Calculated properties

1. monoclinic C6H2F4O2 (P21/c): HSE06+D3 V/N 10.7 Å³/atom
2. Sn4SbAsTe2 (P2/m): r2SCAN+rVV10 D(EF) with spin-orbit interaction 0.56 per eV per atom
3. α2-AlTi3, Pd-for-Al substitution, sublattice concentration 1/6: DFT-r2SCAN a-axis lattice constant 5.722 Å, c-axis lattice parameter 4.657 Å, mean dopant-site bond length (CN = 12) 2.864 Å, lattice volume change on a per-atom basis -0.326 %
4. orthorhombic Ge5Si3C2(100) surface (Imm2), thickness t = 7.2 Å: rev-vdW-DF2 vacuum work function 4.69 eV
5. beta-WSi2, Al-for-Si substitution: DD-RSH-CAM ε(0/-1) − Ev 0.00 eV, Ec − ε(0/-1) 0.26 eV
6. tetragonal HfGeSe (P4/nmm): DFT-PBEsol (remark: without LO-TO splitting) maximum zone-center phonon frequency (no LO-TO splitting) 220 cm⁻¹
7. orthorhombic MoRuF6 (Imma): r2SCAN+U heat of formation -2.30 eV/atom
8. tetragonal Zn2Mn2N (P4/mmm), in the Mn2Cu2N lattice: DFT-HSE06 magnetic moment 1.34 Bohr magnetons per atom
9. monoclinic SnScRbTe3 (P21/m): r2SCAN+rVV10 E_hull 9 meV per atom, cohesive energy 3.74 eV/atom, density ρ 4.88 g/cm3, formation energy with SOC -1.060 eV/atom
10. tetragonal InRhTi2 (P4/mmm): DFT-r2SCAN Vzz(In) -11.2 ×10²¹ V/m², EFG asymmetry parameter η at the In site 0.00, size of the In NMR quadrupolar coupling CQ 209 MHz, In NQR frequency ν_NQR (highest line) 34.9 MHz
11. monoclinic ThY2Ce3S6 (C2/m): DFT-r2SCAN bulk resistivity times mean free path along the axis where the product is largest 21.8 ×10⁻¹⁶ Ω m²
12. NdCu3Fe4O12 (Im-3), double counting: fixed, kelvin: 600: PBEsol+DMFT at 600 K with a fixed double counting, paramagnetic (remark: 4f levels left out; 4f moments left out) charge gap of the paramagnetic DMFT solution 0.0 eV, maximum single-axis long-lived local moment of the paramagnetic phase from DMFT 3.30 Bohr magnetons, largest DMFT instantaneous on-site magnetic moment (z component) 3.51 Bohr magnetons
13. Mn2I3Cl (C2/m): r2SCAN+U+rVV10 shifted to the HSE06 gap n(0) 2.07, ε∞ 4.29, index of refraction at 589 nm 2.14, double refraction at long wavelengths 0.051, birefringence Δn at 589 nm 0.062, V-number 20
14. MgLaSn (P63/mmc): DFT-r2SCAN electronic DOS in a window of about ±0.2 eV centered on the Fermi energy 0.594 states/eV per atom, Drude ħω_p (rms average over x, y and z) 2.912 eV, intraband plasma frequency ωp (E ∥ ab) 2.576 eV, ħω_p,c 3.488 eV, orientationally averaged ρλ figure of merit 22.45 10⁻¹⁶ Ω m², (ρλ)_ab 33.55 10⁻¹⁶ Ω m²
15. Ca2Cu2BiSb (P-4m2): optB86b-vdW heat of formation -0.58 eV/atom
16. CsCl-type TlI: r2SCAN+SOC (remark: The undoped crystal's own electrons and holes change the coefficient by 10 μV/K or more up to 10¹⁸ per cm³ at 900 K, and the second set's often at heavier doping and lower temperature too. Those values hang on the gap, and on giving electrons and holes the same relaxation time. r2SCAN usually makes a gap too narrow. HSE06 gives these bands a gap of 1.26 eV) intrinsic Seebeck coefficient at 600 K -306 μV K⁻¹, intrinsic Seebeck coefficient at 900 K -193 μV K⁻¹
17. cubic AlCs2F6 (Fm-3m): DFT-HSE06 largest unsigned sphere-projected magnetic moment among fluorine sites 0.16 Bohr magnetons
18. interface between Nb5Si3 and Si(111): r2SCAN with HSE06 band edges n-SBH 0.338 eV, p-SBH 0.781 eV
19. YTaN2 (Pnma), (010) surface, 6.4 Å film: DFT-r2SCAN mean nearest-neighbor separation 2.101 Å, film thickness measured between the outermost atomic centers 4.842 Å, minimum interatomic distance 1.951 Å
20. hexagonal MnEr6Te2 (P-62m): DFT-r2SCAN heat of formation -0.70 eV/atom
21. tetragonal In2CuRh4Cr (P4/mmm): DFT-r2SCAN maximum spin moment within an atomic sphere 2.92 Bohr magnetons
22. FeMgAg2F7 weberite: DFT-HSE06 largest unsigned sphere-projected magnetic moment among iron sites 4.12 Bohr magnetons
23. trigonal Hg5MgS2Te4 (P3m1): DFT-PBEsol V/N 31.1 Å³/atom
24. Si/a-La0.9Ca0.1O1.45 interface: DFT-r2SCAN (remark: a learned potential made the glass; this method failed its lab check) density of the dielectric 5.599 g/cm3, ion-clamped dielectric constant of the insulator 4.005